Formula	Symmetry	Method	Total magnetic moment per atom [μ_B/atom]
Ag2Co2SnSe5	C2	r2SCAN	0.00